First-principles data

When LuGaSe<sub>2</sub> (space group #166) is calculated with r2SCAN+rVV10, the shortest Lu–Se distance is 2.81 Å and the shortest Ga–Se distance is 3.06 Å.